Simulation summary

| formula | symmetry | system | theory | result |
|---|---|---|---|---|
| Ba2Zn3Si4 | C2/m | - | DFT-r2SCAN | energy above the hull (EAH) 36 meV/atom; cohesive energy per atom 3.35 eV atom⁻¹; DOS(E_F) 0.11 per eV per atom; band-structure Sommerfeld coefficient γ_band 2.43 mJ/(mol K²); ρ_calc 5.00 g/cm³ |
| Li4Ga3Si3O12Br sodalite | - | - | DFT-r2SCAN | C_V at 50 K 60 J/(mol K); C_V at 100 K 152 J/(mol K); C_V at 200 K 301 J/(mol K); C_V at 298 K 393 J/(mol K); C_V at 600 K 508 J/(mol K); C_V at 1000 K 547 J/(mol K) |
| Ti2Co3Al | Cmmm | - | DFT-r2SCAN | energy above the hull (EAH) 52 meV/atom; cohesive energy per atom 5.01 eV atom⁻¹; DOS(E_F) 0.32 per eV per atom; band-structure Sommerfeld coefficient γ_band 4.50 mJ/(mol K²); ρ_calc 6.53 g/cm³ |
| HfTiIr4Zn2 | P4/mmm | - | DFT-r2SCAN | energy above the hull (EAH) 5 meV/atom; cohesive energy per atom 6.11 eV atom⁻¹; DOS(E_F) 0.08 per eV per atom; band-structure Sommerfeld coefficient γ_band 1.52 mJ/(mol K²); ρ_calc 15.87 g/cm³; formation energy E_f calculated with spin–orbit coupling (SOC) -0.781 eV atom⁻¹ |
| Nb4Ir5Al | P4/mmm | - | DFT-r2SCAN | energy above the hull (EAH) 5 meV/atom; cohesive energy per atom 7.19 eV atom⁻¹; DOS(E_F) 0.65 per eV per atom; band-structure Sommerfeld coefficient γ_band 15.4 mJ/(mol K²); ρ_calc 14.7 g/cm³; formation energy E_f calculated with spin–orbit coupling (SOC) -0.688 eV atom⁻¹ |
| LaAg4Zn8 | I4/mmm | - | DFT-r2SCAN | energy above the hull (EAH) 98 meV/atom; cohesive energy per atom 2.20 eV atom⁻¹; DOS(E_F) 0.49 per eV per atom; band-structure Sommerfeld coefficient γ_band 15.1 mJ/(mol K²); ρ_calc 8.09 g/cm³ |
| SrNbO2 | C2/m | on the lattice of SrVO2 | PBEsol+DMFT | Sommerfeld constant 8.592 mJ/(mol K²) |
| Ag8ZnGa6 | R-3 | - | DFT-r2SCAN | energy above the hull (EAH) 70 meV/atom; cohesive energy per atom 2.71 eV atom⁻¹; DOS(E_F) 0.26 per eV per atom; band-structure Sommerfeld coefficient γ_band 9.3 mJ/(mol K²); ρ_calc 8.36 g/cm³ |
| Nb8Co4SnSb3 | Cm | (100) in-plane biaxial strain of -3.6% | PBEsol+DMFT | Sommerfeld constant 41.41 mJ/(mol K²) |
| CaNbB4 | P6/mmm | - | DFT-r2SCAN | energy above the hull (EAH) 1 meV/atom; cohesive energy per atom 6.14 eV atom⁻¹; DOS(E_F) 0.35 per eV per atom; band-structure Sommerfeld coefficient γ_band 4.86 mJ/(mol K²); ρ_calc 4.67 g/cm³ |
| Ta7Co6 μ phase | - | - | DFT-r2SCAN | energy above the hull (EAH) 51 meV/atom; cohesive energy per atom 6.62 eV atom⁻¹; DOS(E_F) 0.94 per eV per atom; band-structure Sommerfeld coefficient γ_band 28.9 mJ/(mol K²); ρ_calc 14.62 g/cm³; formation energy E_f calculated with spin–orbit coupling (SOC) -0.157 eV atom⁻¹ |
| K6MgSi8 | Pa-3 | - | a learned potential, harmonic, at constant volume, without any electrons' part, on a structure that the potential relaxed and DFT didn't | harmonic heat capacity at 298 K by a learned potential 344 J/(mol K) |
| Li3Tl | Fm-3m | - | DFT-r2SCAN | energy above the hull (EAH) 0.0 meV/atom; cohesive energy per atom 1.96 eV atom⁻¹; DOS(E_F) 0.36 per eV per atom; band-structure Sommerfeld coefficient γ_band 3.44 mJ/(mol K²); ρ_calc 5.11 g/cm³; formation energy E_f calculated with spin–orbit coupling (SOC) -0.290 eV atom⁻¹ |
| TiPd3Cu | Cmcm | - | DFT-r2SCAN | energy above the hull (EAH) 31 meV/atom; cohesive energy per atom 4.67 eV atom⁻¹; DOS(E_F) 0.40 per eV per atom; band-structure Sommerfeld coefficient γ_band 4.70 mJ/(mol K²); ρ_calc 10.04 g/cm³ |
| orthorhombic PdSi | - | -3.6% [001] uniaxial strain | PBEsol+DMFT | Sommerfeld constant 0.970 mJ/(mol K²) |
| VPSe | Immm | - | PBEsol+DMFT | Sommerfeld constant 9.951 mJ/(mol K²) |
| PtAuZn2 | Pmm2 | - | DFT-r2SCAN | energy above the hull (EAH) 30 meV/atom; cohesive energy per atom 3.41 eV atom⁻¹; DOS(E_F) 0.25 per eV per atom; band-structure Sommerfeld coefficient γ_band 2.40 mJ/(mol K²); ρ_calc 14.61 g/cm³; formation energy E_f calculated with spin–orbit coupling (SOC) -0.389 eV atom⁻¹ |
| Ba2RuOF6 | Cc | - | DFT-r2SCAN | vib. entropy (50 K) 29 J/(mol K); vib. entropy (100 K) 90 J/(mol K); vib. entropy (200 K) 198 J/(mol K); vib. entropy (298 K) 279 J/(mol K); vib. entropy (600 K) 439 J/(mol K); vib. entropy (1000 K) 563 J/(mol K) |
| Ba2Ir5B4 | Fmmm | - | DFT-r2SCAN | energy above the hull (EAH) 11 meV/atom; cohesive energy per atom 6.40 eV atom⁻¹; DOS(E_F) 0.36 per eV per atom; band-structure Sommerfeld coefficient γ_band 9.5 mJ/(mol K²); ρ_calc 12.71 g/cm³; formation energy E_f calculated with spin–orbit coupling (SOC) -0.520 eV atom⁻¹ |
| Mg2FeCo3 | R-3m | - | DFT-r2SCAN | energy above the hull (EAH) 99 meV/atom; cohesive energy per atom 3.69 eV atom⁻¹; DOS(E_F) 0.57 per eV per atom; band-structure Sommerfeld coefficient γ_band 8.04 mJ/(mol K²); ρ_calc 5.74 g/cm³ |
| Mn3AlTe6 | Pm | - | r2SCAN+rVV10 | vib. entropy (50 K) 79 J/(mol K); vib. entropy (100 K) 185 J/(mol K); vib. entropy (200 K) 330 J/(mol K); vib. entropy (298 K) 423 J/(mol K); vib. entropy (600 K) 594 J/(mol K); vib. entropy (1000 K) 720 J/(mol K) |
| HfTe | P-6m2 | - | DFT-r2SCAN | energy above the hull (EAH) 42 meV/atom; cohesive energy per atom 5.08 eV atom⁻¹; DOS(E_F) 0.09 per eV per atom; band-structure Sommerfeld coefficient γ_band 0.44 mJ/(mol K²); ρ_calc 10.84 g/cm³; formation energy E_f calculated with spin–orbit coupling (SOC) -0.758 eV atom⁻¹ |
| AgNb2F12 | P-1 | - | r2SCAN+rVV10 | vib. entropy (50 K) 56 J/(mol K); vib. entropy (100 K) 146 J/(mol K); vib. entropy (200 K) 298 J/(mol K); vib. entropy (298 K) 412 J/(mol K); vib. entropy (600 K) 646 J/(mol K); vib. entropy (1000 K) 830 J/(mol K) |
| Ca2YNi9 | R-3m | - | DFT-r2SCAN | energy above the hull (EAH) 1 meV/atom; cohesive energy per atom 4.39 eV atom⁻¹; DOS(E_F) 0.63 per eV per atom; band-structure Sommerfeld coefficient γ_band 17.9 mJ/(mol K²); ρ_calc 6.84 g/cm³ |